First-principles data

With PBEsol, we obtain for Al2O6ScY (P-3m1, no. 164) a unit cell volume (10 atoms) of 110.0 Å³ and a volume per atom of 11.00 Å³.

With AM05, we obtain for sphalerite-type CuF a volume of the unit cell (Z = 4) of 110.0 Å³ and a volume per atom of 13.75 Å³.

Calculations on Nb (Im-3m, no. 229) with PBEsol yield a unit cell volume of 34.97 Å³ and a number of atoms in the cell of 2.

Calculations on AuY3Zn2 (P4/mmm, no. 123) with r2SCAN yield a unit cell volume (6 atoms) of 136.4 Å³.

With r²SCAN+SOC, we obtain for AgAuBaMg2 (Fmm2, no. 42) a volume of the conventional unit cell (Z = 4) of 514.6 Å³ and a volume per atom of 25.73 Å³.

Calculations on Ac2MnNiO6 (R-3, no. 148) with r²SCAN+U yield a unit cell volume (hexagonal axes, Z = 3) of 364.5 Å³.

With LDA+SOC, we obtain for Ga4MoTaV (I-4m2, no. 119) a unit-cell volume of 202.7 Å³, a number of formula units Z of 2 and a volume per atom of 14.48 Å³.

Calculations on RhY2 (Fm-3m, no. 225) with SevenNet-0 (machine-learned potential) yield a unit cell volume (12 atoms) of 320.3 Å³.

Calculations on ScPtPdZn (I-4m2) with r2SCAN yield a volume of the unit cell of 125.5 Å³ and a number of atoms in the cell of 8.

Calculations on L12-ordered AgCu3 with HSE03 yield a unit cell volume of 54.00 Å³, a number of atoms in the cell of 4 and a volume per atom of 13.50 Å³.

Calculations on HfN6Ta3Zr2 (Pmm2, no. 25) with PBE yield a unit cell volume of 136.1 Å³, a number of formula units Z of 1 and a volume per atom of 11.35 Å³.

With HSE06, we obtain for O2Te (I41/amd, no. 141) a cell volume (12 atoms) of 192.4 Å³.

With HSE06+D3, we obtain for RbTaSBr4 (C2) a volume of the unit cell of 412.4 Å³, a number of formula units Z of 2 and a volume per atom of 29.46 Å³.

With optB88-vdW, we obtain for beta-Hg (remark: doubtful: it relaxed to a cell whose proportions differ from the given one's by over 8%) a unit cell volume (2 atoms) of 58.18 Å³.

With PBE, we obtain for NaSb (P4/mmm) a volume of the conventional unit cell (2 atoms) of 52.73 Å³ and a volume per atom of 26.36 Å³.

Calculations on Ge2STe (R3m) with PBE yield a unit cell volume (hexagonal axes, 12 atoms) of 293.3 Å³.

With PET-OMAD-S (machine-learned potential), we obtain for CsScTe2 (C2/c, no. 15) a unit cell volume of 693.8 Å³, a number of formula units Z of 4 and a volume per atom of 43.37 Å³.

With PET-OMat-S (machine-learned potential), we obtain for AgAu3In (P3m1, no. 156) a volume of the unit cell (Z = 1) of 105.2 Å³.

With r²SCAN+rVV10, we obtain for In3Se4Sn (I4/mmm, no. 139) a unit cell volume (16 atoms) of 405.0 Å³.

With PBEsol, we obtain for CoPdGe (Pnma) a cell volume of 156.0 Å³ and a number of atoms in the cell of 12.

Calculations on Heusler GeLiNi2 with r2SCAN yield a unit cell volume of 177.1 Å³, a number of atoms in the cell of 16 and a volume per atom of 11.07 Å³.

With r²SCAN+rVV10, we obtain for Cl10Gd6Ru (P-1, no. 2) a unit cell volume of 472.9 Å³ and a number of formula units Z of 1.

With r²SCAN+rVV10, we obtain for CaCl4Hg (P-1, no. 2) a unit cell volume of 161.5 Å³ and a number of atoms in the cell of 6.

With r2SCAN, we obtain for YFeBN (P4/nmm) a unit cell volume (Z = 2) of 92.56 Å³.